First-principles data

formula	symmetry	system	theory	remark	result
Ag2MgSiTe4	I-42m	Si on Mg's site, in the growth that favours it most	r²SCAN+rVV10 with HSE06 band edges	further charges may be stable	formation energy with Fermi level at valence band top (charge +1) 0.90 eV; formation energy with Fermi level at valence band top (charge 0) 1.31 eV; formation energy with Fermi level at valence band top (charge -1) 2.71 eV; formation energy with Fermi level at valence band top (charge -2) 4.01 eV
tetragonal Zr₂CoAg	P4/mmm	-	DFT (r2SCAN)	-	mean Bader basin volume (Zr) 15.7 Å³; mean Bader basin volume (Co) 18.8 Å³; mean Bader basin volume (Ag) 23.1 Å³
CaMg2WN4	Pmn21	-	DFT (r2SCAN)	-	vibrational free energy (50 K) 74 meV/atom; vibrational free energy (100 K) 73 meV/atom; vibrational free energy (200 K) 65 meV/atom; vibrational free energy (298 K) 51 meV/atom; vibrational free energy (600 K) -28 meV/atom; vibrational free energy (1000 K) -187 meV/atom
InSbS4	P2/m	(011) surface, ending in half a plane of Sb over 2 S, from the bulk band edges	hybrid DFT (HSE06)	-	surface ionization energy 6.23 eV